First-principles data

* Ba5Bi2OSe (space group P4/mmm): TPSSh onset of strong absorption (10 per μm) 1.845 eV, reflectance at 589 nm 31.13 %, refractive index at 589 nm 3.277, extinction coefficient at 589 nm 0.859, refractive index at 193 nm 1.473, extinction coefficient at 193 nm 1.716
* Bi<sub>3</sub>InMo<sub>2</sub>O<sub>12</sub> (space group C2/c), vanadium-on-indium substitution: hybrid DFT (HSE06) transition level above valence band (+2/+1) 1.65 eV, transition level below conduction band (+2/+1) 2.30 eV, transition level above valence band (+1/0) 1.91 eV, transition level below conduction band (+1/0) 2.04 eV
* V<sub>3</sub>Cr<sub>2</sub>Ni (space group P4/mmm): DFT (r2SCAN) states at the Fermi level per eV per atom of its element (V 3d) 0.74, states at the Fermi level per eV per atom of its element (Cr 3d) 0.40, states at the Fermi level per eV per atom of its element (Ni 3d) 0.48
* HfV<sub>8</sub>Mo<sub>2</sub>W (space group P3m1): DFT-PBEsol volume 14.3 Å³ per atom